First-principles data

Al4CaPd (No. 63) / r²SCAN / ε1 at 633 nm: -6.7 / absorptive part ε2 of the complex permittivity for 633 nm light: 25
PbNiO3 (Fd-3m) / r²SCAN (remark: the magnetic order is undecided) / highest magnetic moment on any atom: 0.52 μ_B / saturation magnetisation μ_0M_s: 0.20 T / magnitude of the spin polarisation of the Fermi-level density of states: 69 % / energy advantage of parallel spin alignment over the best alternative arrangement: 5 meV per magnetic atom